DFT results

monoclinic francium cesium sodium hydride (Fr2Cs3NaH6) in Cm / r2SCAN / conventional cell volume (24 atoms) 711.3 Å³ / volume per atom 29.64 Å³
SbCrO3 in P4mm / rev-vdW-DF2 / conventional cell volume (Z = 1) 58.37 Å³
orthorhombic intermetallic MgIn14Bi in Amm2 / r2SCAN / conventional cell volume (32 atoms) 847.4 Å³
orthorhombic cobalt tungsten silicide (Co2WSi2) in Fmmm / MACE-MPA-0 (machine-learned potential) / conventional cell volume 232.8 Å³ / number of atoms in the cell 20